Computed values

## BaAg₂SbTe₄ [I222]
r2SCAN+rVV10 results
average interband dielectric loss factor ε″ over the 800–2500 nm band: 6.7

## LaYCu₄Sn₄ [P4mm]
r2SCAN meta-GGA results
average interband dielectric loss factor ε″ over the 800–2500 nm band: 27

## Sc5SbTe4 [Immm]
r2SCAN+rVV10 results
average interband dielectric loss factor ε″ over the 800–2500 nm band: 4.4

## Sc₂MnSi₃ [P6₃/mmc]
r2SCAN meta-GGA results
average interband dielectric loss factor ε″ over the 800–2500 nm band: 37

## Pd₈GeAs₂ [C2/m]
r2SCAN meta-GGA results
average interband dielectric loss factor ε″ over the 800–2500 nm band: 33

## Ta2Ge [I4/mcm]
r2SCAN meta-GGA results
average interband dielectric loss factor ε″ over the 800–2500 nm band: 32

## Bi₂In₂Te₅ [P-3m1]
r2SCAN+rVV10 results
average interband dielectric loss factor ε″ over the 800–2500 nm band: 29

## BaAl₂ [Imma]
r2SCAN meta-GGA results
average interband dielectric loss factor ε″ over the 800–2500 nm band: 25

## MgPd₈Al₂ [Immm]
r2SCAN meta-GGA results
average interband dielectric loss factor ε″ over the 800–2500 nm band: 44

## Y4In2CN [P-3m1]
r2SCAN meta-GGA results
average interband dielectric loss factor ε″ over the 800–2500 nm band: 20

## MgRuZn [Imma]
r2SCAN meta-GGA results
average interband dielectric loss factor ε″ over the 800–2500 nm band: 26

## Ca2MgGa4Al3 [P-4m2]
r2SCAN meta-GGA results
average interband dielectric loss factor ε″ over the 800–2500 nm band: 21

## Zr₁₀Ga₃Sb₃ [P-62m]
r2SCAN meta-GGA results
average interband dielectric loss factor ε″ over the 800–2500 nm band: 30

## HfZr₅Ga₃ [P6₃/mcm]
r2SCAN meta-GGA results
average interband dielectric loss factor ε″ over the 800–2500 nm band: 23

## ScRu₂Ge [P4/mmm]
r2SCAN meta-GGA results
average interband dielectric loss factor ε″ over the 800–2500 nm band: 11

## Pt₃Sn [P6₃/mmc]
r2SCAN meta-GGA results
average interband dielectric loss factor ε″ over the 800–2500 nm band: 30

## Sc₂Ru₂Si₂C [C2/m]
r2SCAN meta-GGA results
average interband dielectric loss factor ε″ over the 800–2500 nm band: 28

## Rb₂Al₂SnSi [P4mm]
r2SCAN meta-GGA results
average interband dielectric loss factor ε″ over the 800–2500 nm band: 4.2

## Pd₉AuZn₂ [P4/mmm]
r2SCAN meta-GGA results
average interband dielectric loss factor ε″ over the 800–2500 nm band: 46

## NbPdSn [P63/mmc]
r2SCAN meta-GGA results
average interband dielectric loss factor ε″ over the 800–2500 nm band: 38

## Ca₃AgAl₃Si₂ [P-62m]
r2SCAN meta-GGA results
average interband dielectric loss factor ε″ over the 800–2500 nm band: 22

## La₄BiSeS₂ [P2/m]
r2SCAN+rVV10 results
average interband dielectric loss factor ε″ over the 800–2500 nm band: 20

## Zr₆ZnN [P-1]
r2SCAN meta-GGA results
average interband dielectric loss factor ε″ over the 800–2500 nm band: 41

## La2RuIr3Si4 [P-4m2]
r2SCAN meta-GGA results
average interband dielectric loss factor ε″ over the 800–2500 nm band: 20